Formula & Symmetry & Theory & Speed of sound (shear waves, polycrystal) [km/s] & Debye temperature from elastic constants [K] \\
\hline
ordered Sr2.5Ca0.5NBi & I4/mmm, no. 139 & PET-OMAD-S (machine-learned potential) & 2.718 & 297.2 \\